First-principles data

Q: What does r2SCAN+rVV10 give for C20H18 (C2)?
A: The unit cell volume is 660.4 Å³, the number of atoms in the cell is 76 and the volume per atom is 8.690 Å³.

Q: What does r2SCAN give for V4AlSiC2 (#187)?
A: The unit cell volume (8 atoms) is 92.08 Å³.

Q: What does r2SCAN+rVV10 give for HgPaF7 (#11)?
A: The unit cell volume is 242.6 Å³ and the number of formula units Z is 2.

Task: estimate the r2SCAN result for SrZrSb (#129).
Answer: unit cell volume 177.1 Å³ and number of atoms in the cell 6

Task: estimate the r2SCAN result for ScLiSe2 (#160).
Answer: unit cell volume (hexagonal axes) 273.1 Å³ and number of formula units Z 3

Task: estimate the PBEsol result for Ni4SnSi3 (#25).
Answer: unit cell volume 100.8 Å³, number of atoms in the cell 8 and volume per atom 12.60 Å³

Task: estimate the SevenNet-0+D3(BJ) (machine-learned potential) result for Sr2TaNbF14 (#6).
Answer: unit cell volume 242.3 Å³ and number of formula units Z 1

Task: estimate the MACE-MPA-0 (machine-learned potential) result for Zr2InTe4 (#10).
Answer: unit cell volume 237.6 Å³ and number of formula units Z 1

Q: What does HSE06 give for Cd3HgS4 (Pmm2)?
A: The unit cell volume is 205.6 Å³ and the number of atoms in the cell is 8.

Q: What does MACE-MPA-0+D3(BJ) (machine-learned potential) give for Re3S4Cl (P-1)?
A: The unit cell volume (Z = 2) is 320.4 Å³.

Q: What does r2SCAN give for V5MoC4 (P4/m)?
A: The unit cell volume (Z = 1) is 95.76 Å³.

Q: What does r2SCAN give for infinite-layer SrCuO2 (#123)?
A: The unit cell volume (Z = 1) is 52.64 Å³.

Q: What does HSE06 give for Ba4Zn2Al (#166)?
A: The unit cell volume (hexagonal axes, Z = 3) is 848.7 Å³.

Q: What does r2SCAN give for Co2Al3 (#139)?
A: The unit cell volume (10 atoms) is 121.9 Å³.

Task: estimate the r2SCAN+rVV10 result for Au2Nb3S6Te (#189).
Answer: unit cell volume 230.7 Å³, number of formula units Z 1 and volume per atom 19.22 Å³

Task: estimate the r2SCAN result for USc6C6 (#1).
Answer: unit cell volume 186.9 Å³ and number of atoms in the cell 13

Q: What does PBEsol give for KZnLaH6 (#156)?
A: The unit cell volume (9 atoms) is 97.15 Å³ and the volume per atom is 10.79 Å³.

Task: estimate the GFN1-xTB (tight binding) result for SnGe8Si3 (P3m1).
Answer: unit cell volume 292.3 Å³, number of atoms in the cell 12 and volume per atom 24.36 Å³

Q: What does r2SCAN+D4 give for B6P (#166)?
A: The unit cell volume (hexagonal axes, Z = 6) is 363.2 Å³.

Task: estimate the TM result for TaWRu3Co3 (P4mm).
Answer: unit cell volume 103.7 Å³ and number of formula units Z 1

Q: What does r2SCAN give for RbDyW2O8 (P-3m1)?
A: The unit cell volume (Z = 1) is 239.2 Å³.

Task: estimate the HSE06+D3 result for BiSBr (#11).
Answer: unit cell volume (6 atoms) 191.7 Å³ and volume per atom 31.96 Å³

Q: What does r2SCAN give for LiInW2O6 (#225)?
A: The unit cell volume is 482.4 Å³ and the number of atoms in the cell is 40.

Task: estimate the PBE+U result for AgCu2NiF7 (P-1).
Answer: unit cell volume 284.2 Å³ and number of formula units Z 2

Q: What does HSE06 give for Nb2WAl3 (R-3m)?
A: The unit cell volume (hexagonal axes) is 289.3 Å³ and the number of formula units Z is 3.

Q: What does r2SCAN give for CoAgGe2 (#31)?
A: The unit cell volume is 130.9 Å³ and the number of atoms in the cell is 8.

Q: What does LDA give for SiGe3O8 (#156)?
A: The unit cell volume is 233.0 Å³ and the number of atoms in the cell is 12.

Q: What does PBEsol give for CdHg3STe3 (#25)?
A: The unit cell volume (8 atoms) is 255.7 Å³.

Q: What does r2SCAN give for Ge2SeO3 (#4)?
A: The unit cell volume (Z = 2) is 218.5 Å³.

Q: What does r2SCAN give for Cd4CCl4 (I4/mmm)?
A: The unit cell volume (18 atoms) is 349.7 Å³ and the volume per atom is 19.43 Å³.

Task: estimate the PBEsol result for TaNb2Au6 (R-3m).
Answer: unit cell volume (hexagonal axes, Z = 3) 454.2 Å³

Q: What does r2SCAN+D3(BJ) give for TaNO2F6 (#12) (remark: doubtful)?
A: The unit cell volume is 265.7 Å³ and the number of formula units Z is 2.